Q: What does DFT (PBEsol) give for La4Y2Ge3Se3 in Cm?
A: The cell volume V (24 atoms) is 649.6 Å³.

Task: estimate the HSE06 hybrid DFT result for sapphire (alumina).
Answer: cell volume V (hexagonal axes, Z = 6) 254.1 Å³ and volume per atom 8.470 Å³

Q: What does vdW-DF3-opt2 give for 1T-MoTe2 in P-3m1?
A: The cell volume V (3 atoms) is 75.87 Å³ and the volume per atom is 25.29 Å³.

Q: What does DFT (PBEsol) give for LuZnSn$_{2}$ intermetallic in P4/nmm, tetragonal?
A: The cell volume V is 172.6 Å³ and the number of atoms in the cell is 8.

Q: What does r2SCAN meta-GGA give for the magnesium cadmium zinc arsenide Mg$_{3}$CdZn$_{2}$As$_{4}$ in P4$_{2}$mc, tetragonal?
A: The cell volume V (40 atoms) is 912.0 Å³.

Q: What does DFT (PBE) give for Cs2InCuO2 in C2/m?
A: The cell volume V (12 atoms) is 396.2 Å³ and the volume per atom is 33.01 Å³.

Q: What does PET-OMat-S (machine-learned potential) give for Ti4Ru5Ni in P4/mmm?
A: The cell volume V (10 atoms) is 142.1 Å³.

Task: estimate the DFT (PBE) result for the cesium cobalt sulfide Cs$_{2}$CoS$_{2}$ in Ibam, orthorhombic.
Answer: cell volume V (20 atoms) 649.8 Å³

Task: estimate the PET-OMat-S (machine-learned potential) result for the zirconium manganese telluride Zr$_{6}$MnTe$_{2}$ in P$\bar{6}$2m, hexagonal.
Answer: cell volume V 192.2 Å³ and number of formula units Z 1

Task: estimate the vdW-DF2 result for D022 VNi3 in I4/mmm.
Answer: cell volume V (8 atoms) 95.85 Å³

Task: estimate the TPSS result for GaBN2 in P-4m2.
Answer: cell volume V (Z = 1) 34.11 Å³

Q: What does SevenNet-l3i5 (machine-learned potential) give for SbAs$_{3}$ in R$\bar{3}$m, rhombohedral?
A: The cell volume V (hexagonal axes, 24 atoms) is 604.2 Å³ and the volume per atom is 25.18 Å³.

Q: What does WC give for BaCa2PbO in P4/mmm?
A: The cell volume V is 129.8 Å³ and the number of formula units Z is 1.

Q: What does r2SCAN meta-GGA give for Er$_{2}$MnIr$_{3}$ intermetallic in P6$_{3}$/mmc, hexagonal?
A: The cell volume V is 208.7 Å³ and the number of formula units Z is 2.

Q: What does r2SCAN meta-GGA give for the manganese iron oxide MnFeO$_{3}$ in P1, triclinic?
A: The cell volume V (Z = 4) is 199.2 Å³.

Task: estimate the HSE06 hybrid DFT result for MnAu$_{2}$GeSe$_{4}$ in I$\bar{4}$2m, tetragonal.
Answer: cell volume V (16 atoms) 406.9 Å³

Task: estimate the rev-vdW-DF2 result for germanium monoxide in Cmc2$_{1}$, orthorhombic.
Answer: cell volume V 240.9 Å³ and number of formula units Z 8

Task: estimate the HSE06 hybrid DFT result for InAl4Sb4As in Cm.
Answer: cell volume V 578.5 Å³, number of atoms in the cell 20 and volume per atom 28.92 Å³

Q: What does PET-MAD-S 1.6 (machine-learned potential) give for TaWRu4Ag2 in C2/m?
A: The cell volume V (Z = 2) is 238.4 Å³.

Q: What does MACE-MPA-0 (machine-learned potential) give for VZn$_{3}$Pt$_{5}$ intermetallic in Imm2, orthorhombic?
A: The cell volume V is 266.9 Å³, the number of formula units Z is 2 and the volume per atom is 14.83 Å³.

Q: What does r2SCAN+D3(BJ) give for tin disulfide in R$\bar{3}$m, rhombohedral?
A: The cell volume V (hexagonal axes) is 620.0 Å³ and the number of formula units Z is 9.

Task: estimate the PET-OMat-S+D3(BJ) (machine-learned potential) result for Ga$_{3}$In$_{3}$Sb$_{2}$P$_{4}$ in Cm, monoclinic.
Answer: cell volume V (24 atoms) 609.9 Å³

Task: estimate the r2SCAN+rVV10 result for lithium bismuthate in C2/m, monoclinic.
Answer: cell volume V (Z = 4) 263.4 Å³

Task: estimate the r2SCAN meta-GGA result for Ti$_{7}$Pd$_{11}$In$_{2}$ intermetallic in I4/mmm, tetragonal.
Answer: cell volume V 1271 Å³, number of formula units Z 4 and volume per atom 15.89 Å³

Q: What does r2SCAN+rVV10 give for the rubidium silver tantalum selenide Rb$_{2}$AgTaSe$_{4}$ in Fddd, orthorhombic?
A: The cell volume V is 2028 Å³, the number of atoms in the cell is 64 and the volume per atom is 31.68 Å³.

Task: estimate the r2SCAN+rVV10 result for CsPF6 in R-3m.
Answer: cell volume V (hexagonal axes) 379.0 Å³ and number of atoms in the cell 24

Q: What does r2SCAN meta-GGA give for BBO in P2$_{1}$/c, monoclinic?
A: The cell volume V is 197.7 Å³ and the number of atoms in the cell is 14.

Task: estimate the HSE06 hybrid DFT result for NbAgCu4 in F-43m.
Answer: cell volume V 325.4 Å³, number of atoms in the cell 24 and volume per atom 13.56 Å³

Task: estimate the r2SCAN meta-GGA result for LiYC$_{2}$O$_{6}$ in C2/c, monoclinic.
Answer: cell volume V (Z = 4) 409.2 Å³

Task: estimate the DFT (PBE) result for PdCoNi$_{2}$ intermetallic in F$\bar{4}$3m, cubic.
Answer: cell volume V (16 atoms) 197.0 Å³

Q: What does DFT (PBEsol) give for hcp indium?
A: The cell volume V is 51.54 Å³ and the number of atoms in the cell is 2.

Task: estimate the r2SCAN+rVV10 result for RbAu$_{2}$ intermetallic in Pmma, orthorhombic.
Answer: cell volume V 162.6 Å³, number of formula units Z 2 and volume per atom 27.10 Å³